r²SCAN+rVV10 predicts that K8As2O (space group #2) has a conventional cell volume (11 atoms) of 407.0 Å³.
r2SCAN predicts that CaLuAl3O7 (space group #4) has a conventional cell volume of 293.5 Å³ and a number of atoms in the cell of 24.
r2SCAN gives Heusler MnCo2Sb a conventional cell volume of 213.1 Å³ and a number of formula units Z of 4.
MACE-MPA-0 (machine-learned potential) gives BaHfS3 (space group #167) a conventional cell volume (hexagonal axes, 30 atoms) of 744.0 Å³.
r²SCAN+rVV10 gives C5H11N (space group #14) a conventional cell volume of 507.3 Å³, a number of atoms in the cell of 68 and a volume per atom of 7.460 Å³.
HSE06 gives TiMo2Al2 (space group #127) a conventional cell volume (Z = 2) of 152.7 Å³.
vdW-DF-cx gives TlNbOBr4 (space group #5) a conventional cell volume of 376.2 Å³, a number of atoms in the cell of 14 and a volume per atom of 26.87 Å³.
r2SCAN predicts that B2AsSb (space group #160) has a conventional cell volume (hexagonal axes) of 381.5 Å³ and a number of formula units Z of 6.
PET-MAD-S 1.6 (machine-learned potential) predicts that Ga4Al2As5Sb (space group #6) has a conventional cell volume of 286.8 Å³, a number of formula units Z of 1 and a volume per atom of 23.90 Å³.
r2SCAN gives InGaAlP3 (space group #44) a conventional cell volume (Z = 2) of 264.9 Å³.
r2SCAN gives K2PbSnO3 (space group P21) a conventional cell volume (14 atoms) of 308.4 Å³ and a volume per atom of 22.03 Å³.
r2SCAN predicts that B19 MoIr has a conventional cell volume of 58.92 Å³ and a number of atoms in the cell of 4.
PBEsol gives WTiSiC3 (space group P3m1) a conventional cell volume (6 atoms) of 71.69 Å³ and a volume per atom of 11.95 Å³.
HSE06 predicts that Ir2In3 (space group #164) has a conventional cell volume (5 atoms) of 96.66 Å³.
optB86b-vdW gives monazite LaPO4 a conventional cell volume of 307.2 Å³ and a number of formula units Z of 4.
MACE-MPA-0 (machine-learned potential) gives ZrTiBSe (space group #187) a conventional cell volume of 129.3 Å³, a number of formula units Z of 2 and a volume per atom of 16.17 Å³.
r²SCAN+rVV10 gives SbPO4 (space group #11) a conventional cell volume (12 atoms) of 161.4 Å³.
PBEsol predicts that Ba5Mg4Ga (space group P4/mmm) has a conventional cell volume of 374.8 Å³ and a number of formula units Z of 1.
r2SCAN gives Na5LiSb2 (space group #187) a conventional cell volume (8 atoms) of 220.2 Å³.
MACE-MPA-0 (machine-learned potential) predicts that Ni2PdZn3 (space group #123) has a conventional cell volume of 77.39 Å³, a number of atoms in the cell of 6 and a volume per atom of 12.90 Å³.
PBE predicts that MoNbN (space group #156) has a conventional cell volume (3 atoms) of 39.33 Å³.
r²SCAN+U+rVV10 predicts that TiCl3 (space group #12) has a conventional cell volume of 385.8 Å³ and a number of atoms in the cell of 16.
optB88-vdW gives GeSb2Te4 (space group #160) a conventional cell volume (hexagonal axes, Z = 3) of 697.6 Å³ and a volume per atom of 33.22 Å³.
LDA gives LaB6 (space group #221) a conventional cell volume of 68.81 Å³ and a number of formula units Z of 1.
r2SCAN gives K3VO4 (space group P213) a conventional cell volume (Z = 4) of 565.1 Å³.
rev-vdW-DF2 gives Mo4STe7 (space group #156) a conventional cell volume (12 atoms) of 291.5 Å³.
SCAN predicts that chalcopyrite CuInTe2 has a conventional cell volume (Z = 4) of 477.4 Å³ and a volume per atom of 29.84 Å³.
MACE-MPA-0 (machine-learned potential) gives Nb8Ni3Pd (space group C2/m) a conventional cell volume (24 atoms) of 384.8 Å³.
r2SCAN predicts that Mg5Pd4Al (space group P4/mmm) has a conventional cell volume of 162.7 Å³ and a number of formula units Z of 1.
r2SCAN predicts that CsLaTe2 (space group #166) has a conventional cell volume (hexagonal axes) of 527.1 Å³ and a number of atoms in the cell of 12.
r²SCAN+rVV10 gives CsFePdF6 (space group Imma) a conventional cell volume (36 atoms) of 589.3 Å³.
r²SCANh gives Cd8Zn3PtTe12 (space group #1) a conventional cell volume of 781.0 Å³ and a number of atoms in the cell of 24.